DFT results

At the LDA level, calcium thioaluminate (I422, No. 97) shows a frequency of the lowest Γ-point optical mode (negative values denote imaginary frequencies) of 83.48 cm-1.

According to PBEsol, RhFr2F5 (P4/mmm, No. 123) (-2% equibiaxial strain in (001)) has a frequency of the lowest Γ-point optical mode (negative values denote imaginary frequencies) of -67.21 cm-1.

At the r2SCAN level, Ga5PAsSb3 (R3m) (-1.6% biaxial strain in the (10-10) plane) shows a frequency of the lowest Γ-point optical mode (negative values denote imaginary frequencies) of 36.65 cm-1.

At the SevenNet-l3i5 (machine-learned potential) level, SrHOBr (P63mc) shows a frequency of the lowest Γ-point optical mode (negative values denote imaginary frequencies) of 37.31 cm-1.

According to PBEsol, CaAsH (P2_1/m, No. 11) (constrained to the SrAsH lattice) has a frequency of the lowest Γ-point optical mode (negative values denote imaginary frequencies) of 68.52 cm-1.

At the r2SCAN+D3(BJ)-ATM level, Ga2InLuN4 (I-4, No. 82) shows a frequency of the lowest Γ-point optical mode (negative values denote imaginary frequencies) of 135.8 cm-1, a one-third of the trace of the high-frequency dielectric tensor of 6.160, a long-wavelength refractive index n∞ averaged over polarisation directions of 2.482 and a refractive index difference ne − no of -0.037.

At the PET-MAD-S 1.6 (machine-learned potential) level, InCa4Sb (P4/mmm, No. 123) shows a frequency of the lowest Γ-point optical mode (negative values denote imaginary frequencies) of 83.39 cm-1.

According to HSE06, Mn8Ge (I4/mmm, No. 139) has a frequency of the lowest Γ-point optical mode (negative values denote imaginary frequencies) of 99.53 cm-1.

As measured, LiInS2 (Pna21) has a refractive index of 2.4208 (single crystal, at 425 nm, greatest principal value, as-grown). At the PBEsol level, lithium thioindate (I4/mcm, No. 140) shows a frequency of the lowest Γ-point optical mode (negative values denote imaginary frequencies) of -153.4 cm-1, a one-third of the trace of the high-frequency dielectric tensor of 6.794 and a long-wavelength refractive index n∞ averaged over polarisation directions of 2.607.

According to N12, vacancy-ordered double perovskite Cs2HfBr6 (Fm-3m) has a frequency of the lowest Γ-point optical mode (negative values denote imaginary frequencies) of 28.14 cm-1, a one-third of the trace of the high-frequency dielectric tensor of 3.086, a long-wavelength refractive index n∞ averaged over polarisation directions of 1.756 and a refractive index difference ne − no of 0.000.

At the HSE06 level, Pb2Ni2BaO7 (I4/mmm, No. 139) (remark: not the ground state) shows a frequency of the lowest Γ-point optical mode (negative values denote imaginary frequencies) of 63.67 cm-1.

According to r2SCAN, PtRuSc2 (P4/mmm, No. 123) has a frequency of the lowest Γ-point optical mode (negative values denote imaginary frequencies) of 125.9 cm-1.

At the LDA level, AlZn3 (I4/mmm, No. 139) shows a frequency of the lowest Γ-point optical mode (negative values denote imaginary frequencies) of 138.2 cm-1.

At the HSE06 level, MgCa2Ba (Fm-3m, No. 225) shows a frequency of the lowest Γ-point optical mode (negative values denote imaginary frequencies) of 102.9 cm-1.

According to r2SCAN+D3(BJ), AlSCl (P3m1) (+1% uniaxial strain along [1-100]) has a frequency of the lowest Γ-point optical mode (negative values denote imaginary frequencies) of 79.02 cm-1.

At the PET-MAD-S 1.6 (machine-learned potential) level, SnGe5S2Te4 (Cm, No. 8) (+2% uniaxial strain parallel to [100]) shows a frequency of the lowest Γ-point optical mode (negative values denote imaginary frequencies) of 38.28 cm-1.

At the SevenNet-0 (machine-learned potential) level, ZrHf2Ba3O9 (P-3m1, No. 164) shows a frequency of the lowest Γ-point optical mode (negative values denote imaginary frequencies) of 80.57 cm-1.

According to r2SCAN, tungsten triselenide (Im-3, No. 204) has a frequency of the lowest Γ-point optical mode (negative values denote imaginary frequencies) of 76.06 cm-1.

At the r2SCAN+D3(BJ) level, Bi2Te3-type In2Te3 (R-3m) shows a frequency of the lowest Γ-point optical mode (negative values denote imaginary frequencies) of -40.86 cm-1.

At the PET-OMat-S (machine-learned potential) level, double perovskite CrSr2SbO6 (C2/m, No. 12) shows a frequency of the lowest Γ-point optical mode (negative values denote imaginary frequencies) of 68.43 cm-1.

At the MACE-MPA-0 (machine-learned potential) level, CdMg2O3 (P3m1) shows a frequency of the lowest Γ-point optical mode (negative values denote imaginary frequencies) of 67.37 cm-1.

At the HISS level, PdTa4 (Fmmm, No. 69) shows a frequency of the lowest Γ-point optical mode (negative values denote imaginary frequencies) of 30.70 cm-1.

According to MACE-MPA-0 (machine-learned potential), CdLiNaO2 (C2/m, No. 12) has a frequency of the lowest Γ-point optical mode (negative values denote imaginary frequencies) of 56.14 cm-1.

At the r2SCAN level, cinnabar-type CdTe (P3121) shows a frequency of the lowest Γ-point optical mode (negative values denote imaginary frequencies) of 17.11 cm-1.

According to PBEsol, Sn2Zr (I4/mcm, No. 140) (constrained to the NbSn2 lattice) has a frequency of the lowest Γ-point optical mode (negative values denote imaginary frequencies) of 54.79 cm-1.

At the SevenNet-l3i5 (machine-learned potential) level, GaRhLa (C2/m, No. 12) (remark: doubtful: it relaxed to a cell whose proportions differ from the given one's by over 8%) shows a frequency of the lowest Γ-point optical mode (negative values denote imaginary frequencies) of 62.67 cm-1.

According to PET-OMat-S (machine-learned potential), Ga5InN5Sb (P3m1, No. 156) has a frequency of the lowest Γ-point optical mode (negative values denote imaginary frequencies) of 27.28 cm-1.

According to MACE-MPA-0 (machine-learned potential), Au2CdZn3AlGaS8 (P1) has a frequency of the lowest Γ-point optical mode (negative values denote imaginary frequencies) of 30.33 cm-1.

At the LDA level, SC16 gallium arsenide (+3% uniaxial strain parallel to [001]) shows a frequency of the lowest Γ-point optical mode (negative values denote imaginary frequencies) of 61.73 cm-1.

At the MACE-MPA-0 (machine-learned potential) level, AlRuMg2 (P6_3/mmc, No. 194) shows a frequency of the lowest Γ-point optical mode (negative values denote imaginary frequencies) of 95.83 cm-1.

At the r2SCAN+SOC level, SnAgSr (P6_3/mmc, No. 194) (remark: doubtful: it relaxed to a cell whose proportions differ from the given one's by over 8%) shows a frequency of the lowest Γ-point optical mode (negative values denote imaginary frequencies) of 38.56 cm-1.

According to r2SCAN, lanthanum lutetium oxide (Pnma, No. 62) has a frequency of the lowest Γ-point optical mode (negative values denote imaginary frequencies) of 75.69 cm-1, a one-third of the trace of the high-frequency dielectric tensor of 4.359 and a long-wavelength refractive index n∞ averaged over polarisation directions of 2.088.